First-principles data

- non-crystalline Sn₀.₃₇Al₀.₂₅In₀.₂₁W₀.₁₇Ox: r2SCAN+rVV10 (remark: a learned potential made the glass) density (d) 6.036 g/cc, elastic modulus 109 GPa, mean cation coordination number 5.40, average bond length 1.994 Å, formation energy E_f -2.17 eV atom⁻¹
- Nb20WO53 (space group P4/m): r²SCAN theoretical density 4.20 g/cc, formation energy with respect to competing phases 89 meV per atom, E_coh per atom 6.65 eV atom⁻¹
- non-crystalline Si-La-O-N (cation ratio Si:La = 93:7, N/(N+O) = 0.63): r2SCAN+rVV10 (remark: a learned potential made the glass) mass per unit volume 3.20 g/cc
- non-crystalline Hf₀.₄₂Al₀.₃₄Ta₀.₂₄Ox: r2SCAN+rVV10 (remark: a learned potential made the glass) density (d) 7.344 g/cc, elastic modulus 135.367 GPa, mean cation coordination number 5.646, average bond length 1.990 Å, formation energy E_f -3.379 eV atom⁻¹
- tetragonal La₄Zn₂O (space group #139): r²SCAN theoretical density 6.18 g/cc, formation energy with respect to competing phases 40 meV per atom, E_coh per atom 4.11 eV atom⁻¹, density of states at the Fermi level 0.40 per eV per atom
- triclinic Cu₂PF (space group #1): r2SCAN+rVV10 theoretical density 5.44 g/cc, formation energy with respect to competing phases 72 meV per atom, E_coh per atom 4.02 eV atom⁻¹, density of states at the Fermi level 0.26 per eV per atom
- cubic Sc₃GaN (space group #221): r²SCAN theoretical density 4.35 g/cc, formation energy with respect to competing phases -83 meV per atom, E_coh per atom 5.23 eV atom⁻¹, density of states at the Fermi level 0.44 per eV per atom
- Sc2Ir2GeSi (space group Pmc21): r²SCAN theoretical density 9.77 g/cc, formation energy with respect to competing phases 13 meV per atom, E_coh per atom 6.28 eV atom⁻¹, density of states at the Fermi level 0.23 per eV per atom
- Ba2SrWS6 (space group C2/m): HSE06 theoretical density 4.609 g/cc, ⟨dNN⟩ 2.578 Å, a-axis length 12.19 Å, unit-cell parameter b 7.080 Å, c 7.398 Å, angle between the a and c axes of the conventional cell 123.5 °
- tetragonal CuMgZn₂S₄ (space group #121): r²SCAN theoretical density 3.63 g/cc
- tetragonal CuAu₂Hg₂ (space group #139): r²SCAN theoretical density 14.91 g/cc
- tetragonal Mg₃VRh₄ (space group #123): r²SCAN theoretical density 7.71 g/cc
- hexagonal Hf₆RuPb₂ (space group #189): r²SCAN theoretical density 13.50 g/cc, formation energy with respect to competing phases 14 meV per atom, E_coh per atom 5.83 eV atom⁻¹, density of states at the Fermi level 0.72 per eV per atom
- tetragonal ReAlSn (space group #129): PBEsol theoretical density 11.15 g/cc, ⟨dNN⟩ 2.699 Å, a-axis length 3.365 Å, c 8.730 Å, Sn-site bond length averaged over the 10 nearest neighbours 2.926 Å
- CrF3 (space group R-3c): r2SCAN+rVV10 theoretical density 4.01 g/cc, E_coh per atom 4.73 eV atom⁻¹ [measured: density = 3.8 g/cm³ (rhombohedral), cohesive energy = 4.35 eV per atom (heats of formation)]
- monoclinic Pd₆AgHg₅ (space group #10): r²SCAN theoretical density 14.05 g/cc, formation energy with respect to competing phases -6 meV per atom, E_coh per atom 2.71 eV atom⁻¹, density of states at the Fermi level 0.23 per eV per atom